DFT results

[r2SCANh] AuZn16Ge8Si8As31 (P1, No. 1): unit cell volume = 1409 Å³, number of atoms in the cell = 64, volume per atom = 22.01 Å³
[r2SCAN+rVV10] Rb2TlRuCl6 (I4/m, No. 87): conventional cell volume = 578.4 Å³, number of formula units Z = 2, volume per atom = 28.92 Å³
[r2SCAN+D3(BJ)] B2S2O9 (C2, No. 5): unit cell volume (Z = 2) = 275.3 Å³
[r²SCAN] Cd31RuSe32 (P1): unit cell volume (Z = 1) = 1466 Å³, volume per atom = 22.91 Å³